Ga7BN8 (Cm), Cr on Ga's site, site 4b at 0.34 0.24 0.17 | r²SCAN with HSE06 band edges | zero phonon line (hole capture at charge 0): 1.89 eV | relaxation energy (hole capture at charge 0): 0.71 eV | mean phonon energy (hole capture at charge 0): 68 meV | lower bound on the Huang Rhys factor (hole capture at charge 0): 10.4 | classical barrier to nonradiative capture (hole capture at charge 0): 0.49 eV | emission peak if radiative (hole capture at charge 0): 1.18 eV
Sn6Au3Sr2 (P-62m) | r2SCAN meta-GGA | states at the Fermi level: 0.35 per eV per atom
A15 AlMo3 (Pm-3n) | r2SCAN meta-GGA | absorption of a small sphere in water (400 to 700 nm): 9.2 μm²/μm³ | absorption of a small sphere in water (700 to 1350 nm): 3.4 μm²/μm³
SnSc2As (Cmcm) | r2SCAN meta-GGA | elastic constant (C11): 131 GPa | elastic constant (C12): 40.4 GPa | elastic constant (C13): 69.7 GPa | elastic constant (C22): 175 GPa | elastic constant (C23): 29.8 GPa | elastic constant (C33): 141 GPa
TiB(001) on top of TiSe(10-10) | r²SCAN+rVV10 | work of separation: 2.67 J/m² | shortest distance across: 2.09 Å | contact potential: -0.16 eV
IrCa2Sr (Pnma) | r2SCAN meta-GGA | interband ε2 (0.5 eV): 37 | interband ε2 (0.75 eV): 30 | interband ε2 (1 eV): 23 | interband ε2 (1.25 eV): 21 | interband ε2 (1.5 eV): 16 | interband ε2 (2 eV): 13
GaNdBaO4 (P2_12_12_1), N replacing O (N_O), at (0.16, 0.75, 0.47), Wyckoff 4a | r²SCAN with HSE06 band edges (remark: 4f levels left out) | transition level above valence band (+3/+2): 0.82 eV | transition level below conduction band (+3/+2): 4.66 eV | transition level above valence band (0/-1): 2.21 eV | transition level below conduction band (0/-1): 3.26 eV
InYSeS (P-6m2), holes | r²SCAN+SOC (remark: The undoped crystal's own electrons and holes change the coefficient by 10 μV/K or more up to 10¹⁸ per cm³ at 900 K, and the second set's often at heavier doping and lower temperature too. Those values hang on the gap, and on giving electrons and holes the same relaxation time. r2SCAN usually makes a gap too narrow. HSE06 gives these bands a gap of 1.16 eV) | highest power factor over relaxation time (300 K): 2.5 ×10¹⁰ W/(m K² s) | highest power factor over relaxation time (600 K): 6.4 ×10¹⁰ W/(m K² s)
ordered Ba0.75Sr0.25SnO3 (Pmmm) | r2SCAN meta-GGA | calculated band gap with spin-orbit coupling: 1.71 eV
In3Mg3Y2 (Pmmm) | r2SCAN meta-GGA | unscreened plasma energy of free electrons: 4.40 eV | least unscreened plasma energy over polarisations: 4.30 eV | lowest plasmon: 12.14 eV | plasmonic quality −ε1/ε2 at 633 nm: 0.12 | sunlight absorbed by an opaque piece: 39 % | daylight through a 10 nm film: 20 %
ScAg5F8 (I-4) | r2SCAN meta-GGA | distance to the next valence band: 0.40 eV
Sc2CF2 (R-3m), strained +0.75% in shear between [11-20] and [0001] | rev-vdW-DF2 | energy relative to the unstrained cell: 0.027 meV/atom | shear stress: 0.080 GPa